{"compound": "TaVMn4Ga2", "space_group": "I4/mmm", "method": "r2SCAN", "remark": "doubtful", "volume of the conventional unit cell [Å³]": 226.4, "number of formula units Z": 2, "volume per atom [Å³]": 14.15}
{"compound": "AcSCl", "space_group": "F-43m", "method": "r2SCAN", "volume of the conventional unit cell (12 atoms) [Å³]": 351.8, "volume per atom [Å³]": 29.32}
{"compound": "orthorhombic BrF2IO2Pb4", "space_group": "Cmm2", "method": "HSE06", "volume of the conventional unit cell (20 atoms) [Å³]": 470.2}
{"compound": "hexagonal RbS2Tl", "space_group": "P-6m2", "method": "r2SCAN", "volume of the conventional unit cell [Å³]": 129.4, "number of atoms in the cell": 4}
{"compound": "rhombohedral CsO8RbSrTe2", "space_group": "R3m", "method": "r2SCAN", "volume of the conventional unit cell (hexagonal axes) [Å³]": 733.7, "number of formula units Z": 3}
{"compound": "RuRh3Co2", "space_group": "P3m1", "method": "r2SCAN", "volume of the conventional unit cell (Z = 1) [Å³]": 77.86}
{"compound": "tetragonal B4Co4Gd", "space_group": "P42/nmc", "method": "r2SCAN", "volume of the conventional unit cell (18 atoms) [Å³]": 174.6}
{"compound": "monoclinic Bi3Sb", "space_group": "Pm", "method": "PET-OMAD-S (machine-learned potential)", "volume of the conventional unit cell [Å³]": 133.5, "number of atoms in the cell": 4}
{"compound": "cubic Al3Ca2O6", "space_group": "I-43m", "method": "r2SCAN", "volume of the conventional unit cell (Z = 4) [Å³]": 725.6}
{"compound": "orthorhombic S5Ta2", "space_group": "Pmmn", "method": "PBE", "remark": "doubtful: it relaxed to a cell whose proportions differ from the given one's by over 8%", "volume of the conventional unit cell (Z = 2) [Å³]": 421.0}
{"compound": "Ta3W2Ni4", "space_group": "R-3m", "method": "r2SCAN", "volume of the conventional unit cell (hexagonal axes, 81 atoms) [Å³]": 1129, "volume per atom [Å³]": 13.94}
{"compound": "scheelite-type LuVO4", "space_group": "I41/a", "method": "r2SCAN", "volume of the conventional unit cell [Å³]": 271.5, "number of atoms in the cell": 24, "volume per atom [Å³]": 11.31}
{"compound": "Ba2YGa", "space_group": "Cmcm", "method": "r2SCAN", "volume of the conventional unit cell (16 atoms) [Å³]": 713.0}
{"compound": "monoclinic Al5Ni", "space_group": "C2/m", "method": "r2SCAN", "volume of the conventional unit cell [Å³]": 173.7, "number of formula units Z": 2, "volume per atom [Å³]": 14.47}
{"compound": "hexagonal BFe6Si2", "space_group": "P-62m", "method": "r2SCAN", "volume of the conventional unit cell [Å³]": 96.21, "number of atoms in the cell": 9}
{"compound": "HfZr3O8", "space_group": "P422", "method": "MACE-MPA-0 (machine-learned potential)", "volume of the conventional unit cell [Å³]": 137.7, "number of atoms in the cell": 12, "volume per atom [Å³]": 11.48}
{"compound": "monoclinic C2NbTa2Ti", "space_group": "Pm", "method": "HSE06", "volume of the conventional unit cell (Z = 1) [Å³]": 81.41}
{"compound": "orthorhombic NiGe", "space_group": "Pnma", "method": "PBE", "volume of the conventional unit cell (8 atoms) [Å³]": 109.9, "volume per atom [Å³]": 13.74}
{"compound": "hexagonal Nb5Zn", "space_group": "P-62m", "method": "HSE06", "volume of the conventional unit cell [Å³]": 106.4, "number of formula units Z": 1}
{"compound": "rocksalt HfN", "method": "PBE", "volume of the conventional unit cell (8 atoms) [Å³]": 93.81}
{"compound": "trigonal PtY3Zn2", "space_group": "P-3m1", "method": "r2SCAN", "volume of the conventional unit cell [Å³]": 131.6, "number of formula units Z": 1, "volume per atom [Å³]": 21.93}
{"compound": "monoclinic AgGdSi2", "space_group": "C2/m", "method": "PBE+U", "volume of the conventional unit cell [Å³]": 634.2, "number of formula units Z": 8}
{"compound": "double perovskite CrFeLa2O6", "space_group": "R-3", "method": "PBEsol", "volume of the conventional unit cell (hexagonal axes) [Å³]": 347.8, "number of atoms in the cell": 30}
{"compound": "Hf2ZrGeO8", "space_group": "R3m", "method": "PBEsol", "volume of the conventional unit cell (hexagonal axes) [Å³]": 370.0, "number of atoms in the cell": 36}